First-principles data

When the interface of ZnTe with CdSe is measured, the conduction band offset is 1.35 eV (ZnTe's edge is the higher, film) and the valence band offset is 0.64 eV (in size). At the HSE06 + spin-orbit coupling level, the CdSe/ZnTe heterojunction, coherently strained to (001)-oriented CdSe shows an electron barrier from the first layer into the second of 1.344 eV, a hole barrier from the first layer into the second of -0.781 eV, a calculated first layer's gap of 1.387 eV and a calculated second layer's gap of 1.951 eV.

According to HSE06 + spin-orbit coupling, the InSb/InAs0.4375Sb0.5625 heterojunction, coherently strained to (001)-oriented InAs0.5Sb0.5 (remark: a layer has next to no gap) has an electron barrier from the first layer into the second of -0.418 eV, a hole barrier from the first layer into the second of 0.319 eV, a calculated first layer's gap of 0.117 eV and a calculated second layer's gap of 0.0178 eV.

According to HSE06 + spin-orbit coupling, the Hg0.3125Zn0.6875S0.625Se0.375/ZnSe0.875Te0.125 heterojunction, coherently strained to (001)-oriented GaAs has an electron barrier from the first layer into the second of 0.697 eV, a hole barrier from the first layer into the second of -0.353 eV, a calculated first layer's gap of 1.727 eV and a calculated second layer's gap of 2.072 eV.

According to HSE06 + spin-orbit coupling, the Al0.125Ga0.875As/GaAs heterojunction, coherently strained to (001)-oriented GaAs has an electron barrier from the first layer into the second of -0.062 eV, a hole barrier from the first layer into the second of -0.073 eV, a calculated first layer's gap of 1.439 eV and a calculated second layer's gap of 1.304 eV.

At the HSE06 + spin-orbit coupling level, Al0.1875Ga0.8125Sb/InAs0.8125Sb0.1875 on GaSb(001) shows an electron barrier from the first layer into the second of -0.977 eV, a hole barrier from the first layer into the second of 0.288 eV, a calculated first layer's gap of 0.800 eV and a calculated second layer's gap of 0.111 eV.

According to a dielectric-dependent hybrid + spin-orbit coupling, β-Al0.25Ga1.75O3/β-Al0.5In0.25Ga1.25O3 on β-Al0.5In0.25Ga1.25O3(010) has an electron barrier from the first layer into the second of 0.009 eV, a calculated first layer's gap of 5.190 eV and a calculated second layer's gap of 5.135 eV.

At the HSE06 + spin-orbit coupling level, GaSb/In0.1875Ga0.8125As0.0625P0.125Sb0.8125 on GaSb(110) shows an electron barrier from the first layer into the second of -0.291 eV, a hole barrier from the first layer into the second of 0.075 eV, a calculated first layer's gap of 0.593 eV and a calculated second layer's gap of 0.377 eV.

According to HSE06 + spin-orbit coupling, the Hg0.6875Cd0.3125Te/CdS0.0625Te0.9375 heterojunction, coherently strained to (001)-oriented CdTe has an electron barrier from the first layer into the second of 0.730 eV, a hole barrier from the first layer into the second of 0.337 eV, a calculated first layer's gap of 0.105 eV and a calculated second layer's gap of 1.17 eV.

At the HSE06 + spin-orbit coupling level, the Si0.09375Ge0.90625/Si0.28125Ge0.71875 heterojunction, coherently strained to (001)-oriented Si0.375Ge0.625 shows an electron barrier from the first layer into the second of -0.0701 eV, a hole barrier from the first layer into the second of 0.197 eV, a calculated first layer's gap of 0.802 eV and a calculated second layer's gap of 0.928 eV.

At the a dielectric-dependent hybrid + spin-orbit coupling level, β-Al1.5In0.5O3/β-Al0.5In0.25Ga1.25O3 on β-Al0.5Ga1.5O3(010) shows an electron barrier from the first layer into the second of -0.561 eV, a calculated first layer's gap of 6.152 eV and a calculated second layer's gap of 5.213 eV.

According to a dielectric-dependent hybrid + spin-orbit coupling, AgTaO3/SrGeO3 on SrTiO3(001) (remark: this method failed a lab check: barrier for electrons) has an electron barrier from the first layer into the second of -1.493 eV.

At the HSE06 + spin-orbit coupling level, the AlAs0.8125P0.1875/GaAs heterojunction, coherently strained to (001)-oriented AlAs0.5625P0.4375 shows an electron barrier from the first layer into the second of 0.163 eV, a hole barrier from the first layer into the second of -0.699 eV, a calculated first layer's gap of 1.915 eV and a calculated second layer's gap of 1.379 eV.